DFT (r2SCAN) predicts that orthorhombic Ba4PtGa3 in Pmm2 has an imaginary part of the interband dielectric function at 0.5 eV of 41, an imaginary part of the interband dielectric function at 0.75 eV of 26, an imaginary part of the interband dielectric function at 1 eV of 22, an imaginary part of the interband dielectric function at 1.25 eV of 17, an imaginary part of the interband dielectric function at 1.5 eV of 15 and an imaginary part of the interband dielectric function at 2 eV of 13. DFT (r2SCAN) gives cubic W3Ge in Pm-3n an imaginary part of the interband dielectric function at 0.5 eV of 70, an imaginary part of the interband dielectric function at 0.75 eV of 35, an imaginary part of the interband dielectric function at 1 eV of 32, an imaginary part of the interband dielectric function at 1.25 eV of 20, an imaginary part of the interband dielectric function at 1.5 eV of 14 and an imaginary part of the interband dielectric function at 2 eV of 26. DFT (r2SCAN) predicts that CaYAuSi3 in Fmmm has an imaginary part of the interband dielectric function at 3 eV of 14 and an imaginary part of the interband dielectric function at 5 eV of 7.6. DFT (r2SCAN) predicts that tetragonal MgZr2Nb in P4/mmm has an imaginary part of the interband dielectric function at 3 eV of 18 and an imaginary part of the interband dielectric function at 5 eV of 9.7. DFT (r2SCAN) gives tetragonal ZrTiGa2 in P4/mmm an imaginary part of the interband dielectric function at 3 eV of 17 and an imaginary part of the interband dielectric function at 5 eV of 12. DFT (r2SCAN) gives orthorhombic Sr2ZnSi in Amm2 an imaginary part of the interband dielectric function at 0.5 eV of 16, an imaginary part of the interband dielectric function at 0.75 eV of 22, an imaginary part of the interband dielectric function at 1 eV of 18, an imaginary part of the interband dielectric function at 1.25 eV of 17, an imaginary part of the interband dielectric function at 1.5 eV of 20 and an imaginary part of the interband dielectric function at 2 eV of 10. DFT (r2SCAN) predicts that hexagonal HfZr2Zn6 in P6/mmm has an imaginary part of the interband dielectric function at 0.5 eV of 16, an imaginary part of the interband dielectric function at 0.75 eV of 16, an imaginary part of the interband dielectric function at 1 eV of 22, an imaginary part of the interband dielectric function at 1.25 eV of 21, an imaginary part of the interband dielectric function at 1.5 eV of 21 and an imaginary part of the interband dielectric function at 2 eV of 14. DFT (r2SCAN) predicts that orthorhombic Sr3Ca4Sn3N2 in Cmmm has an imaginary part of the interband dielectric function at 0.5 eV of 8.9, an imaginary part of the interband dielectric function at 0.75 eV of 4.1, an imaginary part of the interband dielectric function at 1 eV of 5.0, an imaginary part of the interband dielectric function at 1.25 eV of 7.1, an imaginary part of the interband dielectric function at 1.5 eV of 11 and an imaginary part of the interband dielectric function at 2 eV of 14. DFT (r2SCAN) predicts that monoclinic Cu5Te6 in C2/m has an imaginary part of the interband dielectric function at 0.5 eV of 138, an imaginary part of the interband dielectric function at 0.75 eV of 81, an imaginary part of the interband dielectric function at 1 eV of 42, an imaginary part of the interband dielectric function at 1.25 eV of 21, an imaginary part of the interband dielectric function at 1.5 eV of 12 and an imaginary part of the interband dielectric function at 2 eV of 4.7. DFT (r2SCAN) predicts that orthorhombic CaRhBi in Pnma has an imaginary part of the interband dielectric function at 0.5 eV of 65, an imaginary part of the interband dielectric function at 0.75 eV of 36, an imaginary part of the interband dielectric function at 1 eV of 23, an imaginary part of the interband dielectric function at 1.25 eV of 15, an imaginary part of the interband dielectric function at 1.5 eV of 9.8 and an imaginary part of the interband dielectric function at 2 eV of 7.9. DFT (r2SCAN) predicts that tetragonal Hf2TiN3 in I4/mmm has an imaginary part of the interband dielectric function at 3 eV of 2.8 and an imaginary part of the interband dielectric function at 5 eV of 4.0. r2SCAN+rVV10 predicts that orthorhombic Y4GaTe3 in Cmmm has an imaginary part of the interband dielectric function at 0.5 eV of 10, an imaginary part of the interband dielectric function at 0.75 eV of 10, an imaginary part of the interband dielectric function at 1 eV of 17, an imaginary part of the interband dielectric function at 1.25 eV of 14, an imaginary part of the interband dielectric function at 1.5 eV of 11 and an imaginary part of the interband dielectric function at 2 eV of 7.1. DFT (r2SCAN) gives hexagonal Ca2NiCuAs2 in P-6m2 an imaginary part of the interband dielectric function at 3 eV of 8.9 and an imaginary part of the interband dielectric function at 5 eV of 6.3. DFT (r2SCAN) predicts that hexagonal Ba5Ga5Sn in P-6m2 has an imaginary part of the interband dielectric function at 3 eV of 17 and an imaginary part of the interband dielectric function at 5 eV of 3.8. DFT (r2SCAN) predicts that orthorhombic DyNiGa in Pnma has an imaginary part of the interband dielectric function at 3 eV of 12 and an imaginary part of the interband dielectric function at 5 eV of 7.2. DFT (r2SCAN) gives Sc3Pd in Immm an imaginary part of the interband dielectric function at 0.5 eV of 36, an imaginary part of the interband dielectric function at 0.75 eV of 42, an imaginary part of the interband dielectric function at 1 eV of 30, an imaginary part of the interband dielectric function at 1.25 eV of 19, an imaginary part of the interband dielectric function at 1.5 eV of 19 and an imaginary part of the interband dielectric function at 2 eV of 15. r2SCAN+rVV10 predicts that rhombohedral Y8Te3Se3S in R-3m has an imaginary part of the interband dielectric function at 0.5 eV of 82, an imaginary part of the interband dielectric function at 0.75 eV of 38, an imaginary part of the interband dielectric function at 1 eV of 24, an imaginary part of the interband dielectric function at 1.25 eV of 19, an imaginary part of the interband dielectric function at 1.5 eV of 15 and an imaginary part of the interband dielectric function at 2 eV of 11. DFT (r2SCAN) gives monoclinic Y3Cu2Ga4 in C2/m an imaginary part of the interband dielectric function at 3 eV of 9.9 and an imaginary part of the interband dielectric function at 5 eV of 9.7. DFT (r2SCAN) predicts that orthorhombic Pd5Ga3 in Cmmm has an imaginary part of the interband dielectric function at 0.5 eV of 37, an imaginary part of the interband dielectric function at 0.75 eV of 46, an imaginary part of the interband dielectric function at 1 eV of 36, an imaginary part of the interband dielectric function at 1.25 eV of 29, an imaginary part of the interband dielectric function at 1.5 eV of 28 and an imaginary part of the interband dielectric function at 2 eV of 21. DFT (r2SCAN) predicts that hexagonal InNbS2 in P-6m2 has an imaginary part of the interband dielectric function at 0.5 eV of 53, an imaginary part of the interband dielectric function at 0.75 eV of 38, an imaginary part of the interband dielectric function at 1 eV of 33, an imaginary part of the interband dielectric function at 1.25 eV of 16, an imaginary part of the interband dielectric function at 1.5 eV of 6.5 and an imaginary part of the interband dielectric function at 2 eV of 11. DFT (r2SCAN) predicts that tetragonal SrRuSn3 in I4mm has an imaginary part of the interband dielectric function at 3 eV of 11 and an imaginary part of the interband dielectric function at 5 eV of 8.5. DFT (r2SCAN) gives rhombohedral Y4Ir2Au in R-3m an imaginary part of the interband dielectric function at 3 eV of 9.0 and an imaginary part of the interband dielectric function at 5 eV of 11. DFT (r2SCAN) gives orthorhombic Sc2AuSi3 in Fmmm an imaginary part of the interband dielectric function at 3 eV of 15 and an imaginary part of the interband dielectric function at 5 eV of 9.3. DFT (r2SCAN) predicts that tetragonal Ti3ZnIn2 in P4/mmm has an imaginary part of the interband dielectric function at 0.5 eV of 38, an imaginary part of the interband dielectric function at 0.75 eV of 26, an imaginary part of the interband dielectric function at 1 eV of 32, an imaginary part of the interband dielectric function at 1.25 eV of 27, an imaginary part of the interband dielectric function at 1.5 eV of 21 and an imaginary part of the interband dielectric function at 2 eV of 17. DFT (r2SCAN) gives tetragonal Y2CrAuC in P4/mmm an imaginary part of the interband dielectric function at 0.5 eV of 13, an imaginary part of the interband dielectric function at 0.75 eV of 15, an imaginary part of the interband dielectric function at 1 eV of 17, an imaginary part of the interband dielectric function at 1.25 eV of 16, an imaginary part of the interband dielectric function at 1.5 eV of 15 and an imaginary part of the interband dielectric function at 2 eV of 14. DFT (r2SCAN) predicts that tetragonal BaPt2ZnSn in I-4m2 has an imaginary part of the interband dielectric function at 0.5 eV of 35, an imaginary part of the interband dielectric function at 0.75 eV of 44, an imaginary part of the interband dielectric function at 1 eV of 29, an imaginary part of the interband dielectric function at 1.25 eV of 20, an imaginary part of the interband dielectric function at 1.5 eV of 16 and an imaginary part of the interband dielectric function at 2 eV of 11. DFT (r2SCAN) gives orthorhombic NbRh3Zn2 in Cmmm an imaginary part of the interband dielectric function at 3 eV of 26 and an imaginary part of the interband dielectric function at 5 eV of 9.8. DFT (r2SCAN) gives hexagonal AuGaGe in P63mc an imaginary part of the interband dielectric function at 3 eV of 17 and an imaginary part of the interband dielectric function at 5 eV of 6.1. DFT (r2SCAN) predicts that cubic RuRhCuGe in F-43m has an imaginary part of the interband dielectric function at 0.5 eV of 57, an imaginary part of the interband dielectric function at 0.75 eV of 45, an imaginary part of the interband dielectric function at 1 eV of 22, an imaginary part of the interband dielectric function at 1.25 eV of 20, an imaginary part of the interband dielectric function at 1.5 eV of 12 and an imaginary part of the interband dielectric function at 2 eV of 16. DFT (r2SCAN) predicts that orthorhombic Sc3RuIn in Fmmm has an imaginary part of the interband dielectric function at 0.5 eV of 80, an imaginary part of the interband dielectric function at 0.75 eV of 56, an imaginary part of the interband dielectric function at 1 eV of 37, an imaginary part of the interband dielectric function at 1.25 eV of 26, an imaginary part of the interband dielectric function at 1.5 eV of 21 and an imaginary part of the interband dielectric function at 2 eV of 20. DFT (r2SCAN) predicts that tetragonal CaIr4In2Sn4 in I-42m has an imaginary part of the interband dielectric function at 3 eV of 24 and an imaginary part of the interband dielectric function at 5 eV of 11. DFT (r2SCAN) gives orthorhombic CaIr2Al10 in Cmcm an imaginary part of the interband dielectric function at 0.5 eV of 41, an imaginary part of the interband dielectric function at 0.75 eV of 33, an imaginary part of the interband dielectric function at 1 eV of 36, an imaginary part of the interband dielectric function at 1.25 eV of 35, an imaginary part of the interband dielectric function at 1.5 eV of 32 and an imaginary part of the interband dielectric function at 2 eV of 36.